First-principles data

Within r2SCAN+rVV10 shifted to the HSE06 gap, C9H9NO2S [P-1, No. 2] is found to have a refractive index at long wavelengths of 1.73, an electronic permittivity of 3.00, a refractive index at 589 nm of 1.77, a birefringence at long wavelengths of 0.311, a birefringence at 589 nm of 0.342 and a Abbe number of 29. MgCaLi2Cl6 [R3, No. 146] was studied in r2SCAN shifted to the HSE06 gap, where its refractive index at long wavelengths equals 1.70, its electronic permittivity equals 2.89, its refractive index at 589 nm equals 1.72, its birefringence at long wavelengths equals 0.003, its birefringence at 589 nm equals 0.003 and its Abbe number equals 48. GaKTe3 [P1, No. 1] was studied in r2SCAN+rVV10 shifted to the HSE06 gap, where its refractive index at long wavelengths equals 2.56, its electronic permittivity equals 6.55, its refractive index at 589 nm equals 3.00, its birefringence at long wavelengths equals 0.425, its birefringence at 589 nm equals 0.668 and its onset of direct absorption at 1 per μm equals 2.18 eV. USr2Tl2S6 [C2/m, No. 12] was studied in r2SCAN+rVV10 shifted to the HSE06 gap, where its refractive index at long wavelengths equals 2.40, its electronic permittivity equals 5.78, its refractive index at 589 nm equals 2.62, its birefringence at long wavelengths equals 0.123, its birefringence at 589 nm equals 0.183 and its onset of direct absorption at 1 per μm equals 2.69 eV. Within r2SCAN shifted to the HSE06 gap, Rb3InI6O18 [P-1, No. 2] is found to have a refractive index at long wavelengths of 1.91, an electronic permittivity of 3.65, a refractive index at 589 nm of 1.96, a birefringence at long wavelengths of 0.101, a birefringence at 589 nm of 0.111 and a Abbe number of 25. PuNa2O2Cl4 [C2/m, No. 12] was studied in r2SCAN shifted to the HSE06 gap, where its refractive index at long wavelengths equals 1.75, its electronic permittivity equals 3.07, its refractive index at 589 nm equals 1.80, its birefringence at long wavelengths equals 0.068, its birefringence at 589 nm equals 0.057 and its Abbe number equals 16. zinc thioaluminate [I-4, No. 82] was studied in r2SCAN shifted to the HSE06 gap, where its refractive index at long wavelengths equals 2.19, its electronic permittivity equals 4.78, its refractive index at 589 nm equals 2.26, its birefringence at long wavelengths equals 0.003, its birefringence at 589 nm equals 0.002 and its Abbe number equals 24. VZnBaF7 [P21/c, No. 14] was studied in r2SCAN+U shifted to the HSE06 gap, where its refractive index at long wavelengths equals 1.55, its electronic permittivity equals 2.40, its refractive index at 589 nm equals 1.56, its birefringence at long wavelengths equals 0.017, its birefringence at 589 nm equals 0.018 and its Abbe number equals 76. Li4Ni5O10 [P-1] was studied in r2SCAN+U shifted to the HSE06 gap, where its refractive index at long wavelengths equals 2.50, its electronic permittivity equals 6.27, its refractive index at 589 nm equals 2.82, its birefringence at long wavelengths equals 0.375, its birefringence at 589 nm equals 0.458 and its onset of direct absorption at 1 per μm equals 2.23 eV. Within r2SCAN+U shifted to the HSE06 gap, CaWP2O8 [C2/m, No. 12] is found to have a refractive index at long wavelengths of 1.81, an electronic permittivity of 3.28, a refractive index at 589 nm of 1.85, a birefringence at long wavelengths of 0.084, a birefringence at 589 nm of 0.094 and an onset of direct absorption at 1 per μm of 3.52 eV. Within r2SCAN shifted to the HSE06 gap, UAgBa2O6 [C2/m, No. 12] is found to have a refractive index at long wavelengths of 2.39, an electronic permittivity of 5.70, a birefringence at long wavelengths of 0.477, a birefringence at 589 nm of 1.373 and an onset of direct absorption at 1 per μm of 1.89 eV. Within r2SCAN+rVV10 shifted to the HSE06 gap, NpKH2Cl8 [P-1, No. 2] is found to have a refractive index at long wavelengths of 1.78, an electronic permittivity of 3.17, a refractive index at 589 nm of 1.84, a birefringence at long wavelengths of 0.088, a birefringence at 589 nm of 0.102 and an onset of direct absorption at 1 per μm of 3.50 eV.